Simulation summary

Within r2SCAN, Mg3Zr4 (space group P6_3/m) is found to have a volume of the conventional unit cell (Z = 2) of 317.8 Å³ and a volume per atom of 22.70 Å³.